Simulation summary

With PBE+D3(BJ), we obtain for GaSbCl [P-3m1, trigonal] a cell volume (6 atoms) of 147.2 Å³.
With r2SCAN, we obtain for the nickel rhodium telluride Ni3RhTe8 [R-3, rhombohedral] a cell volume (hexagonal axes, Z = 3) of 811.8 Å³.
With r2SCAN, we obtain for PtAg intermetallic [P4/mmm, tetragonal] a cell volume of 32.32 Å³ and a number of formula units Z of 1.
Calculations on the zirconium telluride Zr2Te [Cmcm, orthorhombic] with PBEsol yield a cell volume (12 atoms) of 258.3 Å³.